Computed values

- orthorhombic In$_{2}$La$_{5}$Te$_{2}$ [Cmce, orthorhombic]: r²SCAN+rVV10 ratio of the second-greatest to the greatest of the three principal plasma energies 0.98, share of sunlight that a flat surface absorbs 54 %, transmittance of daylight through a film 10 nm thick 41 %, plasmonic quality −ε1/ε2 at 633 nm 0.01, reflectance at 633 nm 46 %, contrast of the reflectance between polarisations at 633 nm 7 points
- tetragonal CuRh$_{5}$ [P4/mmm, tetragonal]: DFT (r2SCAN) ratio of the second-greatest to the greatest of the three principal plasma energies 1, share of sunlight that a flat surface absorbs 18 %, plasmonic quality −ε1/ε2 at 1064 nm 0.96, reflectance at 1064 nm 85 %, contrast of the reflectance between polarisations at 1064 nm 0 points
- monoclinic Pd$_{9}$Te$_{4}$ [P2$_{1}$/c, monoclinic]: DFT (r2SCAN) ratio of the second-greatest to the greatest of the three principal plasma energies 0.83, share of sunlight that a flat surface absorbs 40 %, transmittance of daylight through a film 10 nm thick 31 %, plasmonic quality −ε1/ε2 at 633 nm 0.34, reflectance at 633 nm 58 %, contrast of the reflectance between polarisations at 633 nm 5 points
- Ti4GeC3 [P63/mmc]: DFT (r2SCAN) ratio of the second-greatest to the greatest of the three principal plasma energies 1, share of sunlight that a flat surface absorbs 46 %, transmittance of daylight through a film 10 nm thick 23 %, plasmonic quality −ε1/ε2 at 633 nm 0.00, reflectance at 633 nm 55 %, contrast of the reflectance between polarisations at 633 nm 2 points